First-principles data

formula	symmetry	theory	result
CaTaNb2O6	Amm2	DFT (PBE)	unit-cell volume 256.3 Å³; number of formula units Z 2; volume per atom 12.82 Å³
Au2GeSe3	Cc	DFT-LDA	unit-cell volume (24 atoms) 542.8 Å³; volume per atom 22.62 Å³
AgAuScY	F-43m	r²SCAN+D3(BJ)-ATM	unit-cell volume (Z = 4) 339.9 Å³
Nb3Se8Cl4	P-1	r²SCAN+rVV10	unit-cell volume (30 atoms) 739.8 Å³; volume per atom 24.66 Å³